First-principles data

GGA-PBEsol predicts that hafnium silicate in Cmmm, orthorhombic has a volume of the unit cell (Z = 2) of 122.9 Å³.
GGA-PBEsol gives Zr4VC5 in R-3m, rhombohedral a volume of the conventional unit cell (hexagonal axes) of 357.4 Å³ and a number of formula units Z of 3.
LAK gives V4MoWO16 in C2 a unit cell volume of 581.4 Å³ and a number of formula units Z of 2.
r²SCAN predicts that Al2W5 in R-3m, rhombohedral has a volume of the unit cell (hexagonal axes, Z = 3) of 327.1 Å³ and a volume per atom of 15.58 Å³.
GGA-PBEsol predicts that MnCu4Al5 in P4/mmm, tetragonal has a conventional cell volume (10 atoms) of 127.4 Å³.
AM05 gives δ′-NbN in P63/mmc a cell volume of 41.95 Å³ and a number of formula units Z of 2.
SevenNet-l3i5 (machine-learned potential) predicts that WRhPd6 in P4/mmm, tetragonal has a cell volume (Z = 1) of 123.1 Å³ and a volume per atom of 15.38 Å³.
HSE06+D3 gives ZnTeMoO6 in P21212 a volume of the conventional unit cell of 236.8 Å³ and a number of formula units Z of 2.